Calculated properties

GGA-PBEsol run on rock-salt zirconium mononitride finished: conventional cell volume (Z = 4) = 94.48 Å³
SevenNet-l3i5 (machine-learned potential) run on TiGeSi (C2/c) finished: conventional cell volume = 181.1 Å³, number of formula units Z = 4
GGA-PBE run on In2GaAs3 (Cm) finished: conventional cell volume = 661.4 Å³, number of atoms in the cell = 24, volume per atom = 27.56 Å³
GGA-PBEsol run on rutile-type zirconium oxide (P4_2/mnm) finished: conventional cell volume (6 atoms) = 76.40 Å³
HSE06+D3(BJ) run on HfNbSe4 (P2/m) finished: conventional cell volume = 129.3 Å³, number of atoms in the cell = 6
GGA-PBEsol run on Heusler Ni2MgSn finished: conventional cell volume = 226.2 Å³, number of atoms in the cell = 16
rVV10 run on tungsten oxytrichloride (Cmcm) finished: conventional cell volume (20 atoms) = 442.7 Å³
MS0 run on MgZn (Cmcm) finished: conventional cell volume (8 atoms) = 142.3 Å³
BLYP run on MgZrAg (P6_3/mmc) finished: conventional cell volume = 124.3 Å³, number of atoms in the cell = 6
GGA-PBE run on Au4Ga4Se6TeS (Amm2) finished: conventional cell volume = 1220 Å³, number of atoms in the cell = 32
r²SCAN-L run on K2CuGa3Se6 (C2/c) finished: conventional cell volume (96 atoms) = 2532 Å³
MACE-MPA-0 (machine-learned potential) run on NaGe2N3 (Cmc2_1) finished: conventional cell volume (Z = 4) = 302.4 Å³
r2SCAN meta-GGA run on Hf4Fe2In3Sn2 (P2/m) finished: conventional cell volume = 221.4 Å³, number of atoms in the cell = 11, volume per atom = 20.13 Å³
r²SCAN+rVV10 run on La2ZnSb4 (P-4m2) finished: conventional cell volume = 199.0 Å³, number of atoms in the cell = 7, volume per atom = 28.43 Å³
WC run on rock-salt germanium monosulfide finished: conventional cell volume (8 atoms) = 152.8 Å³, volume per atom = 19.11 Å³
r2SCAN meta-GGA run on BaLaPtSi3 (Cmme) finished: conventional cell volume (48 atoms) = 1139 Å³, volume per atom = 23.73 Å³
PET-OMat-S (machine-learned potential) run on W (P63/mmc) finished: conventional cell volume = 33.15 Å³, number of atoms in the cell = 2, volume per atom = 16.57 Å³
HSE06 hybrid DFT run on CuAgZnSiSTe3 (P1) finished: conventional cell volume = 208.2 Å³, number of formula units Z = 1
SevenNet-0 (machine-learned potential) run on InGaAl10N6P6 (P1) finished: conventional cell volume (24 atoms) = 371.6 Å³
MACE-MPA-0 (machine-learned potential) run on MgSc2SiO6 (R-3) finished: conventional cell volume (hexagonal axes) = 306.0 Å³, number of formula units Z = 3, volume per atom = 10.20 Å³
PET-MAD-S 1.6+D3(BJ) (machine-learned potential) run on SnGeSSe3 (Pm) finished: conventional cell volume (6 atoms) = 141.6 Å³, volume per atom = 23.60 Å³
MACE-MPA-0 (machine-learned potential) run on BaSrZr2O6 (Imm2) finished: conventional cell volume = 298.4 Å³, number of formula units Z = 2
r2SCAN meta-GGA run on potassium hexafluorobromate (R-3) finished: conventional cell volume (hexagonal axes, Z = 3) = 353.0 Å³, volume per atom = 14.71 Å³
GGA-PBEsol run on germanium-III finished: conventional cell volume = 246.1 Å³, number of atoms in the cell = 12